compound; symmetry; case; functional; remark; result; expt.
HfZrS3Se; Pm; +2% strain applied along the [001] axis; r²SCAN+D3(BJ); -; wavenumber of the lowest-lying optical phonon at the Brillouin zone centre (negative if imaginary) 62.36 1/cm; -
chalcopyrite MgGeAs2; -; -; an optimally tuned hybrid (PBE-based, with a spin-orbit correction); -; min. direct gap minus Eg (optimally tuned hybrid DFT) 0.00 eV; -
Sr7Sb3O2; I4/mmm; -; r²SCAN+rVV10; -; ρλ figure of merit along the worst transport axis 164 ×10⁻¹⁶ Ω m²; -
PdFe2B; Cmcm; -; PBEsol; -; enthalpy of formation -0.17 eV/atom; -
Cs2US2Cl4; C2/m; -; r²SCAN+rVV10; -; "m*_DOS (electrons) 34 mₑ; conduction band effective density of states Nc at 300 K 4.9e+21 cm^-3; energy separation to the next conduction band 0.11 eV; effective hole mass 12 mₑ; m*_DOS,h 15 mₑ; valence band effective density of states Nv at 300 K 1.4e+21 cm^-3"; -
BaAgAuGeSe4; C2; -; r²SCAN+rVV10; -; "m*_DOS (electrons) 0.58 mₑ; conduction band effective density of states Nc at 300 K 1.1e+19 cm^-3; energy separation to the next conduction band 1.53 eV; effective hole mass 0.42 mₑ; m*_DOS,h 0.46 mₑ; valence band effective density of states Nv at 300 K 7.9e+18 cm^-3"; -
YMgNiBi2(01-18) surface; R3m; without spin polarization; r²SCAN+rVV10; -; surface energy 0.94 J/m²; -
NiCuAl2; P3m1; -; EAM (force field); "doubtful: it relaxed to a cell whose proportions differ from the given one's by over 8%; without LO-TO splitting"; highest-frequency Γ mode without LO–TO splitting 298 1/cm; -
MgGa2Al2; I4/mmm; -; r2SCAN; -; "Al-site field-gradient asymmetry parameter 0.00; absolute value of the nuclear quadrupole coupling constant of aluminum 1.14 MHz; highest ν_NQR(Al) 0.343 MHz"; -
alpha-Sb2O3; -; -; HSE06; -; calculated energy band gap 4.14 eV; band gap 4.2 eV (senarmontite)
Ni3PdSe6; R3; -; HSE06; -; calculated energy band gap 0.00 eV; -
Sc2InSn2; P4/mbm; -; r2SCAN; -; "absolute value of the nuclear quadrupole coupling constant of indium 60.6 MHz; highest ν_NQR(In) 10.1 MHz; EFG Vzz (Sn) -16.7 ×10²¹ V/m²; Sn-site field-gradient asymmetry parameter 0.10"; -
CuP10; P-1; O-for-P substitution, crystallographic site 2i, (x, y, z) = (0.25, 0.91, 0.55); r²SCAN+rVV10 with HSE06 band edges; -; "no-phonon line energy for hole trapping by the defect in charge state 0 1.03 eV; classical hole capture barrier (q = 0) 0.01 eV"; -
C4H3CuI2N2; P21/c; -; r²SCAN+rVV10; -; "first-order pressure coefficient of the electronic gap -49.0 meV/GPa; calculated band-gap deformation potential dE_g/d ln V 0.81 eV; calculated logarithmic volume derivative of the minimum direct bandgap -0.37 eV; bulk modulus under hydrostatic loading 16.5 GPa"; -
MgSi2B12; Pnma; H in an interstitial position; r²SCAN with HSE06 band edges; -; "no-phonon line energy for hole trapping by the defect in charge state -1 1.64 eV; lattice relaxation energy for hole capture by the -1 charge state 0.19 eV; average phonon energy ⟨ħω⟩ for hole trapping at a defect of charge -1 117 meV; lower bound on the Huang–Rhys factor S for hole capture in charge state -1 1.7; classical hole capture barrier (q = -1) 2.70 eV; vertical emission energy for radiative hole capture by the -1 state 1.45 eV"; -
Sc2Re2B2C(20-1) surface; C2/m; -; r2SCAN; -; E_vac − EF 3.64 eV; -
largely disordered Hf3Pt gate electrode on a-HfO2, with 7 interfacial O atoms per nm²; -; -; r²SCAN with HSE06 band edges; "a learned potential made the glass; doubtful"; p-type Schottky barrier 4.593 eV; -
Fd-3m Si(110)/Pnma SrIn2O4(001), lattice match 3; -; -; r²SCAN+rVV10; -; "interface separation energy 1.97 J/m²; shortest nearest-neighbour distance across the interface 1.70 Å; dipole potential step across the interface 1.85 eV"; -
HfZrO4; Pc; Al on Hf's site next to Al on Zr's site, an ordered alloy; PBE0; the host may rearrange around Al_Hf–Al_Zr(0); binding energy ((Al(Hf)-Al(Zr))^0 formed from Al(Hf)^0 + Al(Zr)^0, isolated defects minus complex) 1.13 eV; -
HfNbInC; P-3m1; -; r2SCAN; metallic, and in good metals electrons carry most of the heat; "electronic thermal conductivity κe at 300 K estimated using the Wiedemann-Franz law 20 W/mK; B/G 1.45; compressional wave velocity 5.45 km/s; vt 3.27 km/s; Debye-averaged speed of sound 3.61 km/s; Debye temperature TD 421 K; minimal lattice thermal conductivity (k_min) 1.0 W/mK"; -
a-Sc0.5Si0.5O1.07N0.46/GaN gate stack; -; -; dielectric-dependent PBE0; a learned potential made the glass; calculated Eg,ins 5.624 eV; -
ScHfFe2Al4; Pm; -; r2SCAN; -; "N(EF) including spin-orbit coupling 0.51 per eV per atom; E_coh with spin-orbit coupling 4.53 eV/atom"; -
ScBe4C2N; R3m; -; the RPA on formation and cohesion (on r²SCAN's orbitals); -; "random-phase-approximation (RPA) formation energy -0.75 eV/atom; RPA atomization energy per atom 5.21 eV/atom"; -
NiPtCuGa; Pmmm; -; r2SCAN; -; bulk resistivity at room temperature 12.0 μΩ cm; -
V2Rh9Cu; P4/mmm; -; r2SCAN; -; "EFG Vzz (V) 0.15 ×10²¹ V/m²; V-site field-gradient asymmetry parameter 0.00; absolute value of the nuclear quadrupole coupling constant of vanadium 0.187 MHz; highest ν_NQR(V) 0.040 MHz; EFG Vzz (Cu) 1.27 ×10²¹ V/m²; Cu-site field-gradient asymmetry parameter 0.00"; -
La4Bi2SbP; P2/m; -; r²SCAN+rVV10; -; enthalpy of formation -1.45 eV/atom; -
Li8N2Te; I41md; hole-type charge carriers; r²SCAN + SOC; -; "600 K Seebeck coefficient when doped to 1e+18 carriers per cubic centimeter 754 uV/K; 600 K Seebeck coefficient when doped to 1e+19 carriers per cubic centimeter 556 uV/K; 600 K Seebeck coefficient when doped to 1e+20 carriers per cubic centimeter 360 uV/K; 600 K Seebeck coefficient when doped to 1e+21 carriers per cubic centimeter 182 uV/K"; -
Cd4ZnSSe4; R3m; (11-20) surface, 8.4 Å film; HSE06; -; calculated energy band gap 2.38 eV; -
CuSn5; Cmmm; with the lattice vectors of AgSn5; HSE06; "doubtful: it relaxed to a cell whose proportions differ from the given one's by over 8%; without LO-TO splitting"; highest-frequency Γ mode without LO–TO splitting 106 1/cm; -
P4/mmm MnPt(001) on P4/nmm LaCuOS(001); -; -; r²SCAN+rVV10; -; "shortest nearest-neighbour distance across the interface 2.60 Å; dipole potential step across the interface 0.84 eV"; -
Ti6Mn5In; Immm; -; r2SCAN; -; "ρλ figure of merit along the worst transport axis 15.6 ×10⁻¹⁶ Ω m²; spin polarisation of the current 57 %"; -
CrOBr; Pmmn; -; r²SCAN+U+rVV10; -; "absolute value of the nuclear quadrupole coupling constant of oxygen 1.46 MHz; highest ν_NQR(O) 0.432 MHz; EFG Vzz (Br) -23.7 ×10²¹ V/m²; Br-site field-gradient asymmetry parameter 0.19; absolute value of the nuclear quadrupole coupling constant of bromine 177 MHz; highest ν_NQR(Br) 89.1 MHz"; -